First-principles data

| Formula | Symmetry | Theory | Result |
|---|---|---|---|
| Li<sub>4</sub>FeSb<sub>2</sub> | P4<sub>2</sub>22, No. 93 | DFT-r2SCAN | volume of the unit cell (Z = 2) 256.8 Å³; volume per atom 18.34 Å³ |
| Na<sub>2</sub>ThP<sub>2</sub> | P-3m1, No. 164 | DFT-PBEsol | cell volume (Z = 1) 120.1 Å³; volume per atom 24.03 Å³ |
| A15 Nb<sub>3</sub>Ge | - | DFT-PBEsol | unit cell volume (8 atoms) 133.1 Å³ |
| AgHg2InSe4 | Cm | r²SCAN+rVV10 | conventional cell volume 451.0 Å³; number of atoms in the cell 16 |